DFT results

Task: estimate the r2SCAN result for Ca3MgSn12 [P4/mmm, no. 123].
Answer: field gradient Vzz (Mg) -0.10 ×10²¹ V/m², field gradient's asymmetry (Mg) 0.00, quadrupole coupling size (Mg) 0.468 MHz and highest NQR line (Mg) 0.141 MHz

Q: What does r2SCAN give for Ca4In5 [P63/mmc, no. 194]?
A: The formation energy is -0.4 eV per atom.